Computed values

Ta$_{8}$Cu$_{3}$S$_{24}$ (Pm) by r²SCAN → hull distance 20 meV/atom, cohesive energy per atom 5.09 eV atom⁻¹, density of states at the Fermi energy 0.14 per eV per atom, band-structure Sommerfeld coefficient γ$_{band}$ 11.9 mJ/(mol K²), crystal density 5.59 g/cm^3, ΔH$_{f}$ (incl. SOC) -0.910 eV atom⁻¹